Calculated properties

With r²SCAN, we obtain for Co2Ni2Ga (R-3m) an electronic density of states at the Fermi level N(E_F) of 0.55 per eV per atom.
With r²SCAN, we obtain for Ta₄IrC₂ (Cmcm, #63) a formation energy from the elements of -0.65 eV atom⁻¹.
With r²SCAN+rVV10, we obtain for InSbS₄ (P2/m, #10) (at 600 K) a 50% thermal conductivity accumulation frequency at 100 nm grain size of 62 cm⁻¹ and a 90% thermal conductivity accumulation frequency at 100 nm grain size of 142 cm⁻¹.
Calculations on Ni2HfSnO6 (R3) with r²SCAN+U yield a Hf-site V_zz of 7.18 ×10²¹ V/m², a η_Q(Hf) of 0.00, a magnitude of the Hf quadrupole coupling constant of 585 MHz, a frequency of the uppermost Hf NQR line of 125 MHz, a Sn-site V_zz of 2.66 ×10²¹ V/m² and a η_Q(Sn) of 0.00.